- V6CrPt in Amm2: r²SCAN unit cell volume 212.0 Å³, number of atoms in the cell 16
- PdPtTe<sub>10</sub> in P-1, triclinic: PET-OMat-S (machine-learned potential) unit cell volume 358.5 Å³, number of atoms in the cell 12
- Ti2Cr7FeAs6S2 in P-1: PBEsol volume of the conventional unit cell 502.6 Å³, number of formula units Z 2, volume per atom 13.96 Å³
- HfZr<sub>2</sub>TiO<sub>8</sub> in I-4, tetragonal: PBEsol cell volume (24 atoms) 260.1 Å³
- Ca<sub>3</sub>Pd<sub>4</sub>Zn<sub>4</sub> in Immm, orthorhombic: r²SCAN cell volume (Z = 2) 441.3 Å³
- ilmenite-type ZnGeO<sub>3</sub>: r²SCAN+D3(BJ)-ATM conventional cell volume (hexagonal axes, 30 atoms) 294.1 Å³, volume per atom 9.802 Å³
- Li<sub>6</sub>WO<sub>6</sub> in R-3, rhombohedral: r²SCAN cell volume (hexagonal axes) 380.6 Å³, number of formula units Z 3, volume per atom 9.759 Å³
- Ta<sub>2</sub>NbRu in Fm-3m, cubic: rev-vdW-DF2 unit cell volume 265.6 Å³, number of atoms in the cell 16, volume per atom 16.60 Å³
- Mg<sub>2</sub>Hf<sub>4</sub>CN in P-3m1, trigonal: SCAN cell volume V (8 atoms) 139.1 Å³
- Ta<sub>4</sub>Nb<sub>2</sub>Si<sub>2</sub>B in Amm2, orthorhombic: PBE volume of the conventional unit cell (18 atoms) 280.6 Å³, volume per atom 15.59 Å³
- Bi<sub>2</sub>RuFeO<sub>6</sub> in R3, rhombohedral: PBEsol (remark: not the ground state) unit cell volume (hexagonal axes) 363.1 Å³, number of atoms in the cell 30
- SrInSn in Pnma: PBE+D3(BJ) cell volume 363.0 Å³, number of atoms in the cell 12
- CaMgAgGaSe<sub>4</sub> in I-4, tetragonal: r²SCAN unit cell volume (Z = 2) 442.1 Å³
- Al<sub>3</sub>P<sub>2</sub>Sb in Immm, orthorhombic: PBEsol volume of the unit cell 219.6 Å³, number of atoms in the cell 12, volume per atom 18.30 Å³
- Li3H2F in P-3m1: PET-MAD-S 1.6 (machine-learned potential) unit cell volume (Z = 1) 48.27 Å³, volume per atom 8.044 Å³
- Fr5Pt3N3 in P-62m: r²SCAN+rVV10 cell volume 336.8 Å³, number of formula units Z 1